With r2SCAN+rVV10, we obtain for a random alloy of Ti0.233Zr0.767S3 [P21/m, No. 11] an average Ti–S nearest-neighbor distance of 2.54 angstrom and an average Zr–S nearest-neighbor distance of 2.64 angstrom.
With r2SCAN+rVV10, we obtain for a random alloy of (Bi0.875V0.125)2Te3 [R-3m, No. 166] an average Bi–Te nearest-neighbor distance of 3.15 angstrom and an average V–Te nearest-neighbor distance of 2.85 angstrom.